First-principles data

[r2SCAN + spin-orbit coupling] NiCu (Pmmn): orbital moments (spins along a, Ni) = 0.055 μB, orbital moments (spins along b, Ni) = 0.046 μB
[r2SCAN + spin-orbit coupling] Sc3MnB7 (Cmcm): orbital moments (spins along b, Mn) = -0.005 μB
[r2SCAN + spin-orbit coupling] VMoMn4 (C2): orbital moments (spins along b, V) = -0.031 μB
[r2SCAN + spin-orbit coupling] HfCoPdZn (F-43m): orbital moments (spins along a, Co) = 0.065 μB, orbital moments (spins along a, Pd) = 0.015 μB, orbital moments (spins along b, Co) = 0.062 μB, orbital moments (spins along b, Pd) = 0.001 μB
[r2SCAN + spin-orbit coupling] ScNb₂Mn₃ (P4/mmm, tetragonal): orbital moments (spins along c, Nb) = -0.026 μB, orbital moments (spins along a, Sc) = 0.000 μB, orbital moments (spins along a, Nb) = -0.024 μB
[r2SCAN + spin-orbit coupling] SnVS₂ (R-3m, rhombohedral): orbital moments (spins along a, V) = -0.031 μB
[r2SCAN + spin-orbit coupling] MoFe2 (Fd-3m): orbital moments (spins along a, Mo) = -0.011 μB, orbital moments (spins along a, Fe) = 0.041 μB
[r2SCAN + spin-orbit coupling] Ti2CoNi5 (Pbam): orbital moments (spins along a, Ti) = -0.003 μB, orbital moments (spins along a, Co) = 0.032 μB, orbital moments (spins along b, Ti) = -0.003 μB, orbital moments (spins along b, Co) = 0.032 μB
[r2SCAN + spin-orbit coupling] LiGa₄VO₈ (C2/m, monoclinic): orbital moments (spins along b, V) = -0.035 μB
[r2SCAN + spin-orbit coupling] Ti₅VAu₂ (P-4m2, tetragonal): orbital moments (spins along b, V) = -0.018 μB, orbital moments (spins along a, V) = -0.019 μB, orbital moments (spins along a, Au) = 0.005 μB
[r2SCAN + spin-orbit coupling] Hf₃Fe₂In₃ (P-62m, hexagonal): orbital moments (spins along c, Fe) = 0.064 μB, orbital moments (spins along a, Fe) = 0.082 μB